Y₅AsP₄ [Immm]
functional: DFT-r2SCAN
mean Bader effective charge QB of Y: 1.86 e
mean Bader effective charge QB of As: -1.80 e
mean Bader effective charge QB of P: -1.87 e

LiY5Se8 [F-43m]
functional: r²SCAN+rVV10
E above hull: 66 meV atom⁻¹
cohesive energy (E_coh): 5.27 eV per atom
density: 4.46 g/cm3

antifluorite rubidium telluride [Fm3̄m], n-type carriers
functional: HSE06+SOC
thermoelectric power at 900 K and a carrier density of 1e+18 cm⁻³: -487 μV/K
thermoelectric power at 900 K and a carrier density of 1e+19 cm⁻³: -292 μV/K
thermoelectric power at 900 K and a carrier density of 1e+20 cm⁻³: -120 μV/K

GaAlBr₄ [Pnna]
functional: DFT-r2SCAN
effective mass of electrons: 1.62 m₀

LaSnO, (100) surface slab, slab thickness of about 10 Å, indexed in the ordered cell, La atoms nearest the surface replaced with Lu
functional: DFT-r2SCAN
remark: doubtful
WF: 3.49 eV

Y₃RhPd₂In₂Sn [Amm2]
functional: DFT-HSE06
theoretical VBM–CBM gap: 0.00 eV

Fe₆ZnInN₂ [Fm3̄m]
functional: DFT-PBEsol
formation energy: -0.15 eV per atom

C₁₂H₁₇FN₂O₃ [P1̄]
functional: r²SCAN+rVV10
elastic stiffness C44: 4.2 GPa
elastic stiffness C55: 9.3 GPa
elastic stiffness C66: 8.2 GPa
elastic stiffness C14: -0.7 GPa
elastic stiffness C15: -2.8 GPa
elastic stiffness C16: -5.3 GPa

HgZnSe₂ [Pmc2₁]
functional: DFT-PBEsol
frequency of the lowest Γ-point optical mode (negative values denote imaginary frequencies): 22.89 cm⁻¹

chromium monocarbide [Fm3̄m], +1.6% equibiaxial strain in (110)
functional: SOGGA
average volume per atom: 8.3 Å³/atom

C₈H₆ClI [P1]
functional: r²SCAN+rVV10
closest C–H contact distance: 1.08 angstrom
NN C–C separation: 1.33 angstrom
closest C–Cl contact distance: 1.74 angstrom
closest C–I contact distance: 2.09 angstrom

CaMg₃Pd₄ [P4/mmm]
functional: DFT-r2SCAN
free-carrier plasma frequency: 5.56 eV
RMS Fermi velocity: 7.91 ×10⁵ m/s
interconnect figure of merit ρλ: 13.5 ×10⁻¹⁶ Ω m²
ħω_p,min: 3.73 eV
maximum plasma frequency: 6.27 eV
figure of merit ρλ along the optimal transport axis: 10.7 ×10⁻¹⁶ Ω m²